Calculated properties

Ga1 Ni6 W1 (space group P4/mmm) by SevenNet-0 (machine-learned potential) → volume of the conventional unit cell 93.46 Å³, number of formula units Z 1
Gd2Mo3O12 (gadolinium molybdate) (space group Ia-3d) by r2SCAN meta-GGA → conventional cell volume (136 atoms) 2662 Å³
Ca3Sn2O7 (space group Cmcm) by r2SCAN meta-GGA → cell volume V 629.8 Å³, number of formula units Z 4
C3 Ta1 Ti1 V1 (space group C2) by HISS → unit cell volume (Z = 2) 117.8 Å³
Au7 Cu23 Tl2 (space group I4/mmm) by r2SCAN meta-GGA → unit-cell volume 903.0 Å³, number of formula units Z 2, volume per atom 14.11 Å³
Ba2HfZrSi2O10 (space group P-1) by OFR2 → volume of the conventional unit cell 215.7 Å³, number of formula units Z 1
cubic strontium ferrate(IV) by PBE+U → volume of the unit cell 60.19 Å³, number of formula units Z 1
Lu15AgBi16O48 (space group P1) by r2SCAN meta-GGA → unit cell volume 1230 Å³, number of formula units Z 1
Al1 H6 Li1 Mg1 (space group P321) by r2SCANh → volume of the conventional unit cell (27 atoms) 236.8 Å³
InAs (indium arsenide) (space group P6_3/mmc) by GGA-PBEsol → unit cell volume (Z = 2) 91.52 Å³
Ag2 F8 Mg1 (space group I422) by HSE06 hybrid DFT → volume of the conventional unit cell 289.6 Å³, number of formula units Z 2
tetragonal thallium indium diselenide by GGA-PBE → conventional cell volume 477.3 Å³, number of formula units Z 4
LaCrO4 (lanthanum chromate(V)) (space group I4_1/a) by HSE06 hybrid DFT → volume of the unit cell 319.2 Å³, number of formula units Z 4
Fe3 Mn3 Ni2 Pt2 (space group P4mm) by GGA-PBEsol → unit cell volume (Z = 1) 122.3 Å³
Cu2NiSiSe4 (space group Pmn21) by GGA-PBEsol → volume of the conventional unit cell 316.0 Å³, number of atoms in the cell 16, volume per atom 19.75 Å³
Al1 Cu2 Pt1 (space group R-3m) by LAK → cell volume (hexagonal axes, 12 atoms) 167.7 Å³